| compound | space group | functional | states at the Fermi level [per eV per atom] |
|---|---|---|---|
| Er4Rh7Sb6 | Im-3m | DFT (r2SCAN) | 0.46 |
| Pu₃CSb | Pm3̄m, No. 221 | DFT (r2SCAN) | 1.94 |